formula & symmetry & functional & result & experiment \\
\hline
cubic InCo4NiSe8 & F-43m & PBEsol+DMFT & γ 17.01 mJ/(mol K²) & - \\
LaPd3In2 & Pnma & r²SCAN & energy above the ground-state hull 0.0 meV per atom; cohesive energy per atom 4.30 eV/atom; density of states at the Fermi energy 0.40 per eV per atom; bare Sommerfeld coefficient 5.64 mJ/(mol K²); theoretical density 9.45 g/cc & - \\
rock salt silver chloride (AgCl) & - & GGA-PBEsol & mean linear expansion coefficient α at 300 K 27.17 ppm/K; macroscopic Grüneisen parameter at 300 K 2.320; constant-pressure heat capacity at 300 K 51.46 J/(mol K); standard entropy at 298.15 K 95.14 J/(mol K) & linear thermal expansion coefficient 30.01 10⁻⁶/K (298 K), Grüneisen parameter 2.08 (rock salt, 300 K), heat capacity 50.79 J/(mol K) (298 K), standard entropy 96.2 J/(mol K) (chlorargyrite, 298.15 K) \\
orthorhombic MoNiPd & Imm2 & r²SCAN & energy above the ground-state hull 48 meV per atom; cohesive energy per atom 4.81 eV/atom; density of states at the Fermi energy 0.67 per eV per atom; bare Sommerfeld coefficient 4.71 mJ/(mol K²); theoretical density 10.72 g/cc & - \\